Simulation summary

1. barium molybdenum chloride BaMoCl6 (space group R-3): PBEsol unit cell volume (hexagonal axes, Z = 3) 662.9 Å³